Calculated properties

- TaNb₄ (001) surface (#87), 4.9 Å film: r2SCAN work function 3.66 eV
- α-zinc chloride: r2SCAN (remark: signs depend on the cell's orientation) second-harmonic coefficient (d14) 1.74 pm/V
- Sb₄Se₄BrCl₃ (#156), -1.2% uniaxial strain along [1-100]: evGW@r²SCAN theoretical band gap 1.62 eV
- SnGe (#8), Bi-for-Ge substitution (next to 2 Ge and 2 Sn), 1 in 18: r2SCAN density of states within about 0.4 eV of the Fermi level 0.126 states/eV per atom
- MgZn₃Se₄ (#215), vacancy on the Mg sublattice: r²SCAN with HSE06 band edges (remark: further charges may be stable) zero phonon line (electron capture at charge -1) 1.36 eV, relaxation energy (electron capture at charge -1) 0.54 eV, mean phonon energy (electron capture at charge -1) 18 meV, lower bound on the Huang Rhys factor (electron capture at charge -1) 30.2, classical barrier to nonradiative capture (electron capture at charge -1) 0.32 eV, emission peak if radiative (electron capture at charge -1) 0.83 eV
- TiSe5 (Cmcm): r²SCAN+rVV10 elastic constant (C44) 1.8 GPa, elastic constant (C55) 50.4 GPa, elastic constant (C66) 6.8 GPa
- Sr₂YInS₅ (#36): r2SCAN static dielectric constant 23.8
- Cd2Mg4SOTe4 (C2): r2SCAN lowest optical phonon at the zone centre (negative if imaginary) 37.91 cm⁻¹
- NiAs-type titanium monoantimonide (#194): LDA bulk modulus 106 GPa
- Mg8CoAg2 (Immm): r2SCAN states at the Fermi level per eV per atom of its element (Co 3d) 0.78, states at the Fermi level per eV per atom of its element (Ag 4d) 0.019
- LiAg₃ZrSe₄ (#215): LDA+U lowest optical phonon at the zone centre (negative if imaginary) 38.91 cm⁻¹, mean electronic relative permittivity 6.850, long-wavelength refractive index (mean over directions) 2.617, birefringence (extraordinary less ordinary index) 0.000
- Fr3KTe2 (P-4m2): r²SCAN+rVV10 electron density of states mass 0.29 m_e, effective density of conduction states at 300 K 3.9e+18 per cm³, distance to the next conduction band 0.92 eV, hole mass 2.0 m_e, hole density of states mass 2.0 m_e, effective density of valence states at 300 K 6.8e+19 per cm³